Simulation summary

We ran r2SCAN on TiTa2GeC2 (P63/mmc) and found that its magnetic moment is 0.00 μB/formula unit. We ran r2SCAN+rVV10 on Na2CdTe2 (Ibam) and found that its total magnetic moment is 0.00 μB/formula unit.